DFT results

- Hg7Al (space group Fm-3m): DFT-PBEsol Poisson's ratio (Hill average) 0.446, longitudinal speed of sound in a polycrystal 1.917 km/s, transverse speed of sound in a polycrystal 0.601 km/s, elastic Debye temperature 72.17 K
- NiCoPt₄ (space group P4/nmm), 2:2 superlattice: DFT (LDA) Poisson's ratio (Hill average) 0.333, longitudinal speed of sound in a polycrystal 4.719 km/s, transverse speed of sound in a polycrystal 2.360 km/s, elastic Debye temperature 332.7 K
- Sc₃CdO (space group Pm3̄m): DFT-HSE06 Poisson's ratio (Hill average) 0.194, longitudinal speed of sound in a polycrystal 6.464 km/s, transverse speed of sound in a polycrystal 3.982 km/s, elastic Debye temperature 505.2 K
- Cd₃SbBr₃ (space group Pm3̄m): DFT-PBEsol Poisson's ratio (Hill average) 0.327, longitudinal speed of sound in a polycrystal 3.450 km/s, transverse speed of sound in a polycrystal 1.748 km/s, elastic Debye temperature 193.1 K
- LiInCu4 (space group F-43m): DFT-PBEsol Poisson's ratio (Hill average) 0.341, longitudinal speed of sound in a polycrystal 4.533 km/s, transverse speed of sound in a polycrystal 2.224 km/s, elastic Debye temperature 311.1 K
- rock-salt YTe (space group Fm-3m): DFT-r2SCAN Poisson's ratio (Hill average) 0.335, longitudinal speed of sound in a polycrystal 4.014 km/s, transverse speed of sound in a polycrystal 2.000 km/s, elastic Debye temperature 216.7 K
- Ir₂FeMo (space group Pmmm): DFT-r2SCAN (remark: not the ground state) Poisson's ratio (Hill average) 0.277, longitudinal speed of sound in a polycrystal 5.561 km/s, transverse speed of sound in a polycrystal 3.087 km/s, elastic Debye temperature 424.2 K